| compound | symmetry | theory | result |
|---|---|---|---|
| MnPd10 | C2/m | SevenNet-l3i5 (machine-learned potential) | conventional cell volume 335.5 Å³; number of atoms in the cell 22 |
| Pb1 S5 Sn4 | #79 | PET-OMat-S (machine-learned potential) | conventional cell volume 508.1 Å³; number of formula units Z 2; volume per atom 25.40 Å³ |
| Ta2NiSi2 | Immm | r2SCAN+rVV10 | conventional cell volume (Z = 2) 138.4 Å³ |
| TbZn3 | Pnma | r2SCAN | conventional cell volume (Z = 4) 288.6 Å³; volume per atom 18.04 Å³ |
| Sr16Bi7PdSc7HfO48 | P-1 | r2SCANh | conventional cell volume (80 atoms) 1087 Å³ |
| Ag2 Cu1 Ta4 | #65 | HSE06 | conventional cell volume 235.6 Å³; number of atoms in the cell 14; volume per atom 16.83 Å³ |
| Cs1 S2 Sc1 | #164 | PBEsol | conventional cell volume 100.7 Å³; number of atoms in the cell 4 |
| Co1 Cr1 O6 Sm2 | #14 | r2SCAN | conventional cell volume 219.4 Å³; number of formula units Z 2; volume per atom 10.97 Å³ |
| Ba8 Bi15 O48 P1 | #149 | HSEsol | conventional cell volume 1187 Å³; number of atoms in the cell 72; volume per atom 16.49 Å³ |
| Lu3 P2 Se1 | #71 | HSE06 | conventional cell volume (Z = 2) 258.5 Å³ |
| CsKPdGe2 | P-6m2 | PBEsol | conventional cell volume 205.7 Å³; number of atoms in the cell 5; volume per atom 41.14 Å³ |
| Ni1 Ru1 Si2 Ta2 | #160 | r2SCAN | conventional cell volume (hexagonal axes, 18 atoms) 287.2 Å³ |
| In2Al4P5Bi | P3m1 | r2SCAN | conventional cell volume 287.1 Å³; number of formula units Z 1 |
| Ag1 Al1 Ru1 Ti1 | #119 | PBEsol | conventional cell volume (8 atoms) 118.7 Å³; volume per atom 14.83 Å³ |
| Pt1 Rh1 Sn1 Zn1 | #47 | PBEsol | conventional cell volume (4 atoms) 61.34 Å³; volume per atom 15.33 Å³ |
| YPu3O8 | R-3m | r2SCAN | conventional cell volume (hexagonal axes) 463.0 Å³; number of formula units Z 3; volume per atom 12.86 Å³ |
| K2 Po1 | #225 | r2SCAN+rVV10 | conventional cell volume (Z = 4) 570.7 Å³ |
| O4 Si1 Ti1 | #5 | rigid-ion Morse (force field) | conventional cell volume (Z = 4) 480.2 Å³ |
| Al1 Cu1 Ta2 | #139 | PBEsol | conventional cell volume (8 atoms) 123.3 Å³ |
| Ca2 Ge1 Mg2 Si1 | #74 | r2SCAN | conventional cell volume 562.2 Å³; number of formula units Z 4; volume per atom 23.43 Å³ |
| CaAuSb | Amm2 | AM05 | conventional cell volume 152.6 Å³; number of formula units Z 2 |
| As2 Ga1 In1 | #156 | GFN1-xTB (tight binding) | conventional cell volume 201.7 Å³; number of formula units Z 2 |
| S4 Sn3 Te4 Ti1 | #5 | MACE-MPA-0 (machine-learned potential) | conventional cell volume (24 atoms) 674.9 Å³; volume per atom 28.12 Å³ |
| Mg1 O3 Sn1 | #127 | MACE-MPA-0 (machine-learned potential) | conventional cell volume 121.9 Å³; number of atoms in the cell 10; volume per atom 12.19 Å³ |
| As1 Cs1 F2 O1 | #19 | r2SCAN | conventional cell volume (20 atoms) 417.2 Å³ |
| Na2Ca2AsSb | P4mm | PET-OMat-S (machine-learned potential) | conventional cell volume 197.4 Å³; number of formula units Z 1; volume per atom 32.90 Å³ |
| Ge1 Hf1 Ni1 | #189 | r2SCAN | conventional cell volume (9 atoms) 136.0 Å³; volume per atom 15.11 Å³ |
| Al2 Ga1 In1 N4 | #111 | r2SCAN+D3(BJ) | conventional cell volume 93.73 Å³; number of formula units Z 1 |
| Al2SbAs | R-3m | SOGGA | conventional cell volume (hexagonal axes) 638.0 Å³; number of atoms in the cell 24 |
| Ag2 Al1 | #11 | HSE06 | conventional cell volume 101.2 Å³; number of formula units Z 2 |
| Mo1 Se2 Te2 W1 | #156 | SevenNet-0+D3(BJ) (machine-learned potential) | conventional cell volume 134.5 Å³; number of formula units Z 1; volume per atom 22.42 Å³ |
| Au1 Mo1 N1 | #11 | r2SCAN | conventional cell volume 923.0 Å³; number of atoms in the cell 72 |